{"formula": "CuMg2WO6", "sg": "P1", "xc": "r2SCAN shifted to the HSE06 gap", "refractive index at 589 nm (perpendicular to the ab plane)": 1.92, "refractive index at 589 nm (at 6° from b)": 2.14, "refractive index at 589 nm (at 35° from a)": 2.17}